Compound & Symmetry & Case & Functional & Remark & Surface energy γ [J m-2] \\
\hline
Ca1 Co1 Gd1 Ni3(011̄2) surface & R3m & - & r²SCAN & - & 1.38 \\
Cu8In7RhSe8S8 & C2 & (22-1) surface & r²SCAN & - & 0.49 \\
Ge1 P2 Se6(0001) surface & R3 & - & r²SCAN+rVV10 & - & 0.15 \\
Al2 As3 Ga1(100) surface & Pmn2₁ & film 6.0 angstroms in thickness & r²SCAN+SOC & doubtful: it includes the strain energy of another functional's geometry & 0.86 \\
Ti8Hg4CN3 & P-3m1 & (10-12) surface & r²SCAN & - & 1.80 \\
MnP-type cobalt arsenide(011) surface & - & - & r²SCAN & - & 1.03 \\
Fe3Co3Rh2 & P4/mmm & (111) surface & r²SCAN & - & 2.52 \\
Fe₃(PO₄)₂·8H₂O(221̄) surface & C2/m & terminated by 2 H (out of FePOH₂), with H, O₂H (out of O₃H₂), O (out of OH), H (out of OH), OH (out of O₃H₂), FePO (out of FePOH₂) and OH₂ beneath & r²SCAN+U+rVV10 & - & 0.56 \\
Ba1 Cu2 Ge1(100) surface & Pmmn & - & r²SCAN & - & 0.76 \\
MgSO4 & I41/amd & (110) surface, 7.0 Å film & r²SCAN+rVV10 & - & 0.73 \\
Al1 B4 Mg1(112̄4) surface & P6/mmm & - & r²SCAN & - & 2.10 \\
inverse trirutile WV₂O₆(100) surface & - & film 7.0 angstroms in thickness & MACE-MPA-0 (machine-learned potential) & - & 1.09 \\
In4 K1 Ni1(010) surface & Cmcm & different cut, spin-unpolarized & r²SCAN & - & 0.57 \\
Hf3 Si1(101) surface & I4/mmm & terminated by a half-occupied layer of Si, with Hf beneath & r²SCAN & - & 1.81 \\
Ag5 Li8(310) surface & I4̄3m & - & r²SCAN & - & 0.70 \\
Th2 Zn17(112̄0) surface & R3̄m & - & r²SCAN & - & 1.28 \\
Al1 Ta6 W5(001) surface & Immm & film 13.6 angstroms in thickness & r²SCAN & - & 3.14 \\
Mo2 Ta1 W1(010) surface & Imm2 & film 9.0 angstroms in thickness & GGA-PBEsol & - & 3.19 \\
LaBO3 & Pnma & (001) surface, ending in O over La & r²SCAN & - & 1.05 \\
Cu4 O8 Ti3(101̄1) surface & R3̄m & - & r²SCAN & may be polar & 0.92 \\
Zr4Ni3Ge & Pm & (001) surface, no spin & GGA-PBEsol & - & 1.62 \\
Ag1 F8 O40 Ti8 Tl7 W8(111̄) surface & Cm & - & r²SCAN & - & 0.59 \\
C2 Si1 Ta1(010) surface & Cm & film 8.1 angstroms in thickness & PET-OMat-S (machine-learned potential) & - & 1.69 \\
Au2Al3 & P-3m1 & (01-12) surface & r²SCAN+rVV10 & - & 1.04 \\